Simulation summary

We ran PBE0 on a vacancy of Hf next to interstitial H in monoclinic HfO2 (space group P21/c) (remark: the host may rearrange around v_Hf–H_i(-5); v_Hf–H_i(-5) may not be converged; v_Hf(-4) may not be converged) and found that its pair binding energy (positive = bound) for V_Hf⁴⁻ + H_i⁻ -> (V_Hf–H_i)⁵⁻ is 0.05 eV.

When Hf on Si's site next to a vacancy of Si in alpha-quartz SiO2 (space group P3221) is calculated with HSE06 (remark: Hf_Si–v_Si(-4) can rearrange into a lower defect; Hf_Si–v_Si(-4) has rearranged away from the named sites; Hf_Si–v_Si(-4) may not be converged; Hf_Si–v_Si can rearrange into a lower defect; v_Si(-4) may not be converged), the pair binding energy (positive = bound) for Hf_Si⁰ + V_Si⁴⁻ -> (Hf_Si–V_Si)⁴⁻ is 1.60 eV.